DFT results

1. Ir3YRa4O12 (space group R-3m): r2SCAN formation energy relative to the convex hull 0.0 meV atom⁻¹, E_coh 5.46 eV per atom, DOS at E_F 0.37 per eV per atom, band value of the electronic specific heat coefficient 17.4 mJ/(mol K²), ρ 9.64 g/cm³, formation enthalpy with spin-orbit coupling -2.201 eV per atom
2. ZnCu3Pd2 (space group C2/m): r2SCAN formation energy relative to the convex hull 68 meV atom⁻¹, E_coh 3.77 eV per atom, DOS at E_F 0.29 per eV per atom, band value of the electronic specific heat coefficient 4.08 mJ/(mol K²), ρ 10.02 g/cm³
3. BiIn3 (space group I4/mmm): r2SCAN+rVV10 formation energy relative to the convex hull 56 meV atom⁻¹, E_coh 2.59 eV per atom, DOS at E_F 0.43 per eV per atom, band value of the electronic specific heat coefficient 4.04 mJ/(mol K²), ρ 8.31 g/cm³, formation enthalpy with spin-orbit coupling 0.035 eV per atom
4. Ir7Tb4Ge6 (space group Im-3m): r2SCAN (remark: 4f levels left out) formation energy relative to the convex hull 0.0 meV atom⁻¹, DOS at E_F 0.30 per eV per atom, band value of the electronic specific heat coefficient 12.1 mJ/(mol K²), ρ 13.69 g/cm³, formation enthalpy with spin-orbit coupling -0.942 eV per atom
5. Co4IrNiAl2 (space group Cmmm): PBEsol+DMFT Sommerfeld coefficient 64.264 mJ/(mol K²)
6. AlGa5Ru6 (space group Cmmm): r2SCAN formation energy relative to the convex hull 2 meV atom⁻¹, E_coh 5.02 eV per atom, DOS at E_F 0.86 per eV per atom, band value of the electronic specific heat coefficient 24.5 mJ/(mol K²), ρ 10.11 g/cm³
7. FeGeAsO (space group Pmc21): r2SCAN formation energy relative to the convex hull 398 meV atom⁻¹, E_coh 3.92 eV per atom, DOS at E_F 0.27 per eV per atom, band value of the electronic specific heat coefficient 2.56 mJ/(mol K²), ρ 5.39 g/cm³
8. Rh2Ni6V (space group C2/m): r2SCAN formation energy relative to the convex hull 39 meV atom⁻¹, E_coh 4.95 eV per atom, DOS at E_F 0.82 per eV per atom, band value of the electronic specific heat coefficient 17.37 mJ/(mol K²), ρ 9.73 g/cm³